DFT results

Task: estimate the the study of a defect (r2SCAN+rVV10, along one configuration coordinate) result for As on Se's site in CdBe3Se4 (space group P21).
Answer: width of the acceptor-related luminescence band at room temperature 0.34 eV and total Huang-Rhys (HR) factor of the defect centre 8.9

Task: estimate the r2SCAN+rVV10 shifted to the HSE06 gap result for C18H26K2N2O4S4 (space group P-1).
Answer: refractive index extrapolated to infinite wavelength 1.79, electronic part of the relative permittivity (ε_el) 3.20, n(589 nm) 1.84, optical birefringence (λ → ∞) 0.152, birefringence at a wavelength of 589 nm 0.175 and Abbe value 22

Q: What does DFT (r2SCAN) give for Hf2AlSn (space group P21/m)?
A: The intraband plasma frequency is 3.48 eV, the rms Fermi velocity ⟨v_F²⟩^(1/2) is 4.70 ×10⁵ m/s, the figure of merit ρ_0λ is 20.0 ×10⁻¹⁶ Ω m², the lowest plasma frequency ω_p is 2.78 eV, the maximum plasma energy ħω_p is 4.28 eV and the product of resistivity and electron mean free path along the most favourable axis is 12.9 ×10⁻¹⁶ Ω m².

Task: estimate the r2SCAN+U result for SrCo2V2O8 (space group I4_1cd) (at 600 K).
Answer: lattice thermal conductivity κ_L in the a direction 1.2 W/m·K, phonon thermal conductivity along b 1.2 W/m·K and κ_ph ∥ c 1.4 W/m·K

Q: What does r2SCAN+rVV10 give for a random alloy of Pt0.629Po0.371S2 (space group P-3m1)?
A: The formation energy per atom is -0.24 eV per atom.

Task: estimate the HISS result for Cs2VI3F (space group Immm) (+3% uniaxial strain along [010]).
Answer: calculated band-gap energy 4.00 eV

Task: estimate the r2SCAN+rVV10 result for I41/amd Mo2N(001) on R-3 CaSnF6(11-20).
Answer: shortest interatomic distance across the interface 1.99 angstrom and interfacial dipole -1.18 eV

Q: What does vdW-DF3-opt1 give for NbW2 (space group C2/m)?
A: The volume per atom is 16.3 Å3/atom.

Task: estimate the DFT (r2SCAN) result for Ga2GeSb (space group I-42d).
Answer: mass per unit volume 5.37 g cm⁻³, energy relative to the most stable decomposition products 86 meV/atom, atomisation energy per atom 3.05 eV per atom and total DOS at the Fermi energy 0.49 per eV per atom

Q: What does DFT (r2SCAN) give for PdPtAgAu (space group R3m)?
A: The unscreened free-electron (Drude) plasma energy is 5.87 eV, the minimum unscreened plasma energy over polarizations is 4.67 eV, the lowest plasmon energy is 22.33 eV, the −Re(ε)/Im(ε) at a wavelength of 633 nm is 0.77, the solar absorptance of an opaque sample is 29 % and the T_lum (film thickness 10 nm) is 27 %.

Task: estimate the DFT (r2SCAN) result for W2Be17 (space group R-3m).
Answer: volume-specific absorption cross-section σ_abs/V of a small sphere in H₂O (400–700 nm) 16 μm²/μm³ and volume-specific absorption cross-section σ_abs/V of a small sphere in H₂O (700–1350 nm) 6.3 μm²/μm³

Task: estimate the r2SCAN+rVV10 result for Al2SnTe (space group I-42d).
Answer: gravimetric heat capacity at constant volume (298 K) 0.306 J/(g K)

Q: What does DFT (r2SCAN) give for Au7P10I (space group P-31m)?
A: The hole effective mass m_h* in the (001) plane is 0.46 m_e and the hole effective mass along c is 7.7 m_e.

Q: What does HSE06+D3(BJ) give for Hf2PtS4Se2 (space group P3m1)?
A: The wavenumber of the lowest-lying optical phonon at the Brillouin zone centre (negative if imaginary) is 26.62 cm⁻¹.

Q: What does r2SCAN+U give for a substitutionally disordered alloy of ZnxNi1−xCr2O4 (x = 0.5) (space group Fd-3m)?
A: The mean magnitude of m_s(Ni) inside atomic spheres is 1.66 μB and the mean magnitude of m_s(Cr) inside atomic spheres is 2.43 μB.

Q: What does r2SCAN+rVV10 give for BaCaAs2 (space group P-6m2) (at 300 K)?
A: The 3rd-order/2nd-order force ratio in percent for thermal displacements with classical statistics is 21, the percentage contribution of four-phonon processes to the scattering of heat-carrying phonons is 7 and the percentage of lattice thermal conductivity from wave-like tunnelling is 1.